| compound | space group | case | method | remark | result | experiment |
|---|---|---|---|---|---|---|
| Ag<sub>2</sub>F<sub>6</sub>NaY | C2/m | - | DFT-r2SCAN | - | mean Bader basin volume (Na) 7.7 Å³; mean Bader basin volume (Ag) 20.7 Å³; mean Bader basin volume (Y) 12.1 Å³; mean Bader basin volume (F) 14.7 Å³ | - |
| AgSe<sub>2</sub>Zn | P-4m2 | - | DFT-r2SCAN | - | least plasma energy over polarisations 0.54 eV; ratio of the second-greatest to the greatest of the three principal plasma energies 1; share of sunlight that a flat surface absorbs 61 %; transmittance of daylight through a film 10 nm thick 91 %; plasmonic quality −ε1/ε2 at 633 nm 0.00; reflectance at 633 nm 15 % | - |
| CoO<sub>12</sub>Y<sub>6</sub> | R-3 | on the lattice of Sc6CoO12 | DFT-PBEsol | - | lowest optical phonon at the zone centre (negative if imaginary) 119.7 cm⁻¹ | - |
| BiScTeO6 | P-31c | - | r2SCAN's bands fitted to HSE06's (with spin-orbit coupling) | - | band gap of the bands used, in HSE06 with spin-orbit coupling 3.10 eV | - |
| K3Tl3SrI8 | R-3m | - | r2SCAN+rVV10 | - | electrons per atom (filled shells, K 3p) 6.0; band centre from the valence band top (filled shells, K 3p) -12.80 eV; electrons per atom (filled shells, Tl 6s) 2.0; band centre from the valence band top (filled shells, Tl 6s) -3.66 eV; electrons per atom (filled shells, Tl 6p) 0.9; electrons per atom (filled shells, I 5p) 5.6 | - |
| PtS<sub>4</sub>Sn | P2/m | - | r2SCAN+rVV10 shifted to the HSE06 gap | - | calculated onset above band gap 0.43 eV; onset of direct absorption at 10 per μm 2.42 eV; direct absorption at 589 nm 0.00 per μm; efficiency of an ideal solar cell 0.5 μm thick by direct absorption 13.9 % | - |
| eulytine (Bi<sub>4</sub>O<sub>12</sub>Si<sub>3</sub>) | - | (110) surface | DFT-r2SCAN | - | surface energy 0.85 J/m2 | - |
| NbSn<sub>2</sub>Te<sub>4</sub> | C2/m | - | TM | - | density of states within about 0.2 eV of the Fermi level 0.549 states/eV per atom | - |
| Ga<sub>2</sub>SrTe<sub>4</sub> | Cccm | - | HSE06+SOC | - | undoped Seebeck coefficient (600 K) -306 μV/K; undoped Seebeck coefficient (900 K) -246 μV/K | - |
| BO<sub>8</sub>Si<sub>3</sub>Tl | P-1 | - | DFT-HSE06 | - | calculated least direct gap 5.74 eV; calculated band gap with spin-orbit coupling 5.51 eV; calculated least direct gap with spin-orbit coupling 5.51 eV | - |
| Ca3LaGaSb4 | P21/c | - | r2SCAN+rVV10 | - | density 4.87 g/cm³; energy above competing phases 20 meV/atom; cohesive energy 3.88 eV/atom; states at Fermi level 0.02 per eV per atom | - |
| GdCrO3 | Pnma | - | r2SCAN+U | - | mean Bader charge (Gd) 2.16 e; mean Bader charge (Cr) 1.85 e; mean Bader charge (O) -1.34 e | - |
| orthorhombic FeGaO<sub>3</sub> | - | - | DFT-HSE06 | - | volume 10.4 Å³/atom | - |
| hexagonal BN (0001) covered by Au (111) | - | - | r2SCAN+rVV10 | this method failed a lab check: work of separation | work of separation 0.513 J/m² | - |
| N<sub>3</sub>ScW | R3c | - | DFT-r2SCAN | elastically unstable | density 7.78 g/cm³ | - |
| amorphous Sn80Ge20 oxide | - | - | r2SCAN+rVV10 | a learned potential made the glass; this method failed its lab check; its conductivities tend to be low | Allen-Feldman thermal conductivity at 300 K 0.782 W/(m K); thermal diffusivity at 300 K 0.321 mm²/s | - |
| CsGdNiO3 | Cmcm | - | r2SCAN+U | - | Curie Weiss temperature -54 K | - |
| Bi<sub>3</sub>O<sub>7</sub>Ta | P-1 | - | r2SCAN+rVV10 | - | density 9.17 g/cm³; energy above competing phases 43 meV/atom; cohesive energy 5.20 eV/atom | Bi3O7Ta (phase not stated): density 9.327 g/cm³ (from XRD lattice parameters) |
| AuHf<sub>3</sub>Ru<sub>2</sub> | P4/mmm | - | DFT-r2SCAN | - | width of hyperbolic range 0.00 eV; mean interband ε2 from 800 to 2500 nm 32 | - |
| CuMgZn | Imma | - | DFT-HSE06 | - | volume 15.5 Å³/atom | - |
| Zr<sub>3</sub>Ir contact on GaN (000-1) | - | - | r2SCAN with HSE06 band edges | this method failed its lab check | electron barrier 0.67 eV; hole barrier 2.49 eV | - |
| BBe<sub>2</sub>CuS<sub>4</sub> | I-4 | - | r2SCAN+rVV10 | - | formation energy -0.82 eV/atom | - |
| BCoMn | Pnma | - | DFT-r2SCAN | metallic, and in good metals electrons carry most of the heat | bulk over shear modulus 1.55; longitudinal sound speed 7.19 km/s; transverse sound speed 4.23 km/s; mean sound speed 4.69 km/s; Debye temperature 658 K; minimum lattice thermal conductivity 1.9 W/(m K) | - |
| Al<sub>3</sub>CoIr<sub>2</sub> | P4/mmm | - | DFT-HSE06 | - | transverse speed of sound in a polycrystal 3.327 km/s; elastic Debye temperature 469.2 K | - |